1T-ZrS2 (P-3m1): theory against experiment

Density
- calculated, r²SCAN+rVV10: 3.76 g/cm³
- calculated, r²SCAN+D3(BJ): 3.788 g/cm³
- calculated, rev-vdW-DF2: 3.83 g/cm³
- calculated, optB86b-vdW: 3.83 g/cm³
- calculated, DFT-PBE: 3.24 g/cm³
- calculated, r²SCAN+D4: 3.71 g/cm³
- calculated, DFT (r2SCAN): 3.58 g/cm³
- experiment: 3.82 g/cm³ (hexagonal, theoretical density)

Cohesive energy
- calculated, diffusion Monte Carlo on cohesion (with LDA's fixed nodes): 5.74 eV/atom
- calculated, AFQMC, on the r²SCAN+rVV10 structure: 5.85 eV/atom
- calculated, DFT-PBE: 5.67 eV/atom
- calculated, RPA, on the r²SCAN+rVV10 structure: 5.53 eV/atom
- calculated, the RPA on formation and cohesion (on r²SCAN's orbitals): 5.53 eV/atom
- calculated, diffusion Monte Carlo, on the r²SCAN+rVV10 structure: 5.75 eV/atom
- calculated, DFT (r2SCAN): 5.66 eV/atom
- calculated, r²SCAN+rVV10: 5.84 eV/atom
- experiment: 5.98 eV per atom (heats of formation)

Formation energy
- calculated, DFT-PBEsol: -1.579 eV/atom
- calculated, DFT-PBE: -1.566 eV/atom
- calculated, hybrid DFT (HSE06): -1.751 eV/atom
- calculated, DFT (LDA): -1.604 eV/atom
- calculated, DFT (r2SCAN): -1.793 eV/atom
- calculated, r²SCANh: -1.837 eV/atom
- calculated, BEEF-vdW: -1.576 eV/atom
- calculated, OFR2: -1.695 eV/atom
- calculated, BEEF-vdW, with its ensemble's spread: -1.576 eV/atom
- calculated, vdW-DF3-opt2: -1.641 eV/atom
- calculated, PBE0: -1.76 eV/atom
- calculated, MS2: -1.687 eV/atom
- calculated, r²SCAN-L: -1.747 eV/atom
- calculated, revPBE+D3: -1.615 eV/atom
- experiment: -577.4 kJ/mol, or -1.995 eV/atom (formation enthalpy, hexagonal, 298 K)
- experiment: -569 kJ/mol, or -1.97 eV/atom (formation enthalpy, trigonal)

Lattice constant a
- calculated, DFT-PBE: 3.685 Å
- calculated, DFT (r2SCAN): 3.691 Å
- calculated, DFT-PBEsol: 3.628 Å
- calculated, r²SCAN+D3(BJ): 3.67 Å
- calculated, hybrid DFT (HSE06): 3.676 Å
- calculated, optB88-vdW: 3.678 Å
- calculated, PBE0: 3.676 Å
- calculated, r²SCAN+D4: 3.68 Å
- calculated, r²SCAN+rVV10: 3.674 Å
- calculated, LAK: 3.736 Å
- calculated, optB86b-vdW: 3.653 Å
- calculated, SCAN: 3.692 Å
- calculated, DFT (LDA): 3.595 Å
- calculated, PBE+D3: 3.635 Å
- experiment: 3.63 Å (CdI2 type)
- experiment: 3.66 Å (C6 (CdI2 type), 298 K)
- experiment: 3.667 Å (hexagonal, single crystal)
- experiment: 3.69 Å (CdI2 type (C6))

Heat capacity at 300 K
- calculated, r²SCAN+rVV10: 68.1 J/(K mol ZrS2)
- experiment: 68.8 J/(mol K) (heat capacity, 298 K)

Thermal expansion at 300 K
- calculated, r²SCAN+rVV10: 13.3 10⁻⁶/K
- experiment: 11.7 10⁻⁶/K (300 to 1273 K)

Electronic dielectric constant
- calculated, hybrid DFT (HSE06): 7.34
- calculated, DFT (r2SCAN): 8.09
- calculated, PBE0: 6.06
- calculated, r²SCAN and r²SCAN+rVV10: 8.09
- calculated, r²SCAN+rVV10 with independent particles and G0W0's gap, on the r²SCAN+rVV10 structure: 7.78
- calculated, r²SCAN+rVV10 shifted to the HSE06 gap: 8.09
- calculated, DFT-PBEsol: 9.95
- calculated, r²SCAN+rVV10: 8.06
- calculated, DFT (LDA): 11.3
- calculated, DFT-PBE: 7.55
- calculated, r²SCAN+D3: 8.13
- calculated, r²SCANh: 6.89
- calculated, r²SCAN, on the r²SCAN+rVV10 structure: 8.09
- calculated, r²SCAN+rVV10 with independent particles and r²SCAN+rVV10's gap, on the r²SCAN+rVV10 structure: 9.11
- experiment: 9.23 (CdI2 type, in the basal plane, 298 K, infrared reflectance)